Simulation summary

Fm-3m NdS(100) on F-43m ZnTe(100) / r2SCAN+rVV10 (remark: this method failed a lab check: work of separation) / work of separation (WoS) 0.624 J/m²
tetragonal SrCaMg in I4mm, #107 / r²SCAN / unscreened intraband plasma energy 4.25 eV / −ε1/ε2 at 633 nm 1.6 / solar absorptivity of the opaque material 30 % / daylight transmittance of a 10 nm film 59 % / hyperbolic window width 0.00 eV
YThCu6Be4 in P6/mmm, (20-23) surface / r²SCAN / surface energy per unit area 1.74 J/m²
triclinic Ca4HfN4 in P-1, #2 / r²SCAN / electron polaron coupling constant α 1.13 / polaronic binding energy of a conduction electron 70 meV / effective mass of the electron polaron 0.53 m_e / Fröhlich α (holes) 2.76 / polaron binding energy for holes 176 meV
cubic La2SbSe in Fd-3m, #227, +2.4% equibiaxial strain in (001) / HSE06 / calculated band gap 0.00 eV
monoclinic Pd2Ag5Au5 in C2/m, #12 / r²SCAN / magnetic moment per atom 0.00 Bohr magnetons per atom
Ba2SeS in R-3m, at 300 K / r2SCAN+rVV10 / frequency below which phonons contribute 50% of κL in 100 nm grains 60 cm-1 / frequency below which phonons contribute 90% of κL in 100 nm grains 101 cm-1
AgCuSe4 in P2/c / r²SCAN / maximum ρλ over the transport axes 302 ×10⁻¹⁶ Ω m²
ZnInGaO4 in R3m, Ta on Ga's site, in the growth that favours it most / r2SCAN with HSE06 band edges (remark: further charges may be stable) / defect formation energy at the valence band maximum (q = +2) -4.03 eV / defect formation energy at the valence band maximum (q = 0) 1.85 eV
monoclinic RbCuF4 in P2_1/c, #14 / HSE06 / calculated band gap 3.08 eV
weberite-type Gd3NbO7 in Cmcm, #63 / r²SCAN (remark: has imaginary modes) / most imaginary phonon frequency -58 cm-1 / max. phonon frequency 832 cm-1
monoclinic AgCa2Br5 in C2/c, #15 / PET-OMat-S (machine-learned potential) / lowest q = 0 optical phonon frequency ν_opt (minus sign if imaginary) -40.74 cm-1